{"formula": "Ni11IrTe8", "sg": "No. 6", "case": "spin-unpolarized", "xc": "DFT-r2SCAN", "E_f [eV atom⁻¹]": -0.12}
{"formula": "CsKCa2As2", "sg": "P4mm", "xc": "r²SCAN+rVV10", "energy above the ground-state hull [meV atom⁻¹]": 13, "cohesive energy [eV atom⁻¹]": 3.09, "D_calc [g/cc]": 3.20}